Computed values

formula & space group & system & method & Poynting-vector walk-off ρ (optimal PM direction, λ = 1064 nm) [degrees] & optical anisotropy Δn (1064 nm) & shortest wavelength generated by phase-matched frequency doubling [nm] \\
\hline
Ca2BeSi3N6 & P1 & wavelength: 1064 & crystal optics for second-harmonic generation (r2SCAN's bands, shifted to HSE06's gap) & 0.5 & 0.054 & 450 \\
Pb2(NO3)F3 & Cm & wavelength: 1064 & crystal optics for second-harmonic generation (r2SCAN+rVV10's bands, shifted to HSE06's gap) & 3.2 & 0.116 & 274 \\